Within r²SCAN+rVV10 shifted to the HSE06 gap, triclinic C18H16MnN5O4 (space group P-1, triclinic) is found to have a refractive index n at 58° from [100] (λ = 589 nm) of 1.71, a n(589 nm) at 34° from the b axis of 1.90 and a n(589 nm) at 42° from c of 2.09. cubic FeBe4Al (space group F-43m, cubic) was studied in r2SCAN, where its Re(ε) at 633 nm equals 15 and its ε2 at 633 nm equals 23. Within r2SCAN, tetragonal Ag2ZnSiS4 (space group I-4, tetragonal) (+0.8% axial strain in the [110] direction) is found to have a lowest zone-center optical phonon frequency (negative if imaginary) of 31.33 1/cm. tetragonal Sr2TiO3F2 (space group P4/nmm, tetragonal) was studied in r2SCAN, where its Pugh ratio (K/G) equals 2.26, its longitudinal sound velocity equals 5.89 km s⁻¹, its shear-wave speed cs equals 3.11 km s⁻¹, its Debye-averaged speed of sound equals 3.47 km s⁻¹, its Debye temperature θD equals 429 K and its minimal lattice thermal conductivity (k_min) equals 1.2 W m⁻¹ K⁻¹. Within r²SCAN+rVV10 with HSE06 band edges, a hexagonal AlN(0001)A/hexagonal MoS2(0001) heterostructure is found to have a VBO (AlN relative to MoS2) of -0.550 eV and a CBO (AlN relative to MoS2) of 3.65 eV. Within r2SCAN, rhombohedral Nb4W3 (space group R-3m, rhombohedral) is found to have a shear modulus of 57.9 GPa, a Young modulus of 160 GPa, a transverse contraction ratio of 0.39, a theoretical density of 13 g/cm^3, a bulk modulus B of 233 GPa and an AU of 0.90. Within r2SCAN, Tb3CuGeSe7 (space group P63) is found to have a me* of 0.54 mₑ. Within r2SCAN, rhombohedral Ba3MgIrO6 (space group R-3c, rhombohedral) is found to have an average self-force constant of Ba of 108 N/m, an average self-force constant of Mg of 118 N/m, an average self-force constant of Ir of 583 N/m and an average self-force constant of O of 146 N/m. Within r2SCAN, hexagonal SrTiAsO (space group P6_3mc, hexagonal) is found to have an absolute value of the nuclear quadrupole coupling constant of titanium of 17.5 MHz, a Ti NQR frequency ν_NQR (highest line) of 3.73 MHz, an electric field gradient (EFG) Vzz at arsenic nuclei of 3.73 ×10²¹ V/m², an electric field gradient asymmetry η at the arsenic nucleus of 0.21, an absolute value of the nuclear quadrupole coupling constant of arsenic of 28.1 MHz and an As NQR frequency ν_NQR (highest line) of 14.1 MHz. Within r2SCAN, monoclinic ordered Ge0.875Si0.125 (space group Cm, monoclinic) (+1.5% axial strain in the [100] direction) is found to have a longest Si–neighbour distance in the first coordination sphere of 2.424 Å and an average strain perpendicular to the loading direction of -0.255 %. triclinic PmTaBr8 (space group P-1, triclinic) was studied in r2SCAN (remark: 4f moments left out), where its total magnetic moment per atom equals 0.00 μB per atom. Within r2SCAN, KZn2ScO4 (space group R-3m) (temperature: 300) is found to have a c-axis lattice thermal conductivity at room temperature from the Boltzmann transport equation with r2SCAN of 7.03 W m⁻¹ K⁻¹.